First-principles data

formula  space group  case  functional  remark  result
amorphous Al82Hf18 oxynitride with 48% N  -  -  r2SCAN+rVV10  a learned potential made the glass; this method failed its lab check; its conductivities tend to be low  AF thermal conductivity at 100 K 0.401 W m⁻¹ K⁻¹; AF thermal conductivity at 150 K 0.644 W m⁻¹ K⁻¹; AF thermal conductivity at 200 K 0.837 W m⁻¹ K⁻¹; AF thermal conductivity at 250 K 0.982 W m⁻¹ K⁻¹; AF thermal conductivity at 400 K 1.23 W m⁻¹ K⁻¹; AF thermal conductivity at 500 K 1.31 W m⁻¹ K⁻¹
magnesium zirconate  Pnma  -  HSE06  -  calculated energy band gap 5.65 eV
boron monoselenide  Fmm2  freestanding sheet, 2 layers  rVV10  -  calculated Eg (direct) 2.875 eV
Lu4S4TeSe  C2/m  -  r2SCAN+SOC  -  excess enthalpy over a mechanical mixture of Immm Lu2S2Se and Immm Lu2S2Te 13.10 meV per atom
ScSi(010) deposited on AlAs(110)  -  -  r2SCAN+rVV10 with HSE06 band edges  this method failed a lab check: a barrier's change between two metals on one substrate  n-SBH 0.858 eV; p-SBH 1.12 eV
BaGa2Sn2  I4/mmm  -  r2SCAN  -  ε2^inter(0.5 eV) 15; ε2^inter(0.75 eV) 32; ε2^inter(1 eV) 22; ε2^inter(1.25 eV) 18; ε2^inter(1.5 eV) 23; ε2^inter(2 eV) 22
ZnCl2(010)/ZnTe(110)  -  -  r2SCAN+rVV10  -  interface separation energy 0.41 J/m2; shortest film–substrate distance 2.33 Å; interfacial dipole energy 1.25 eV
C12H10Cl2N2Zn  P-1  -  r2SCAN+rVV10  -  Vzz at the Zn nucleus 3.65 ×10²¹ V/m²; EFG asymmetry (Zn) 0.04; magnitude of CQ(Zn) 10.8 MHz; highest zero-field quadrupole resonance frequency of the Zn nuclei 3.23 MHz
La6PdTe5  C2/m  -  r2SCAN+rVV10  -  average La Bader charge 1.51 e; average Pd Bader charge -1.98 e; average Te Bader charge -1.42 e
interface between Al and InGaP2(110)  -  -  r2SCAN with HSE06 band edges  this method failed a lab check: a barrier's change between two contacts on one III–V crystal; this method failed a lab check: a barrier's change between two nitrides or other such compounds on Si or Ge  n-SBH 0.83 eV; p-SBH 0.90 eV
SrHfIrAl  F-43m  -  LDA  -  CBM effective mass 0.77 mₑ
AgMnTaS4  Imma  -  r2SCAN  -  abs(m_spin) on Mn (SOC) 4.13 Bohr magnetons
SrIr3Si7  R-3c  -  r2SCAN  -  avg. Bader vol. (Sr) 14.8 Å3; avg. Bader vol. (Ir) 21.8 Å3; avg. Bader vol. (Si) 13.0 Å3
Nb3Fe8Ir  R3m  -  r2SCAN  -  μ0M 1.32 T; Fermi-level spin polarization 0.0 %
NiCu2  C2/m  -  r2SCAN  -  number of electrons in occupied 3d states per Ni atom 8.9; mean energy of the filled nickel 3d states measured from the Fermi level -1.68 eV; number of electrons in occupied 3d states per Cu atom 9.8; mean energy of the filled copper 3d states measured from the Fermi level -2.99 eV
nickel titanium oxide  P1  -  r2SCAN+U  -  effective hole mass mh parallel to [1−10] 2.4 mₑ; mh* at 4° from [110] 48 mₑ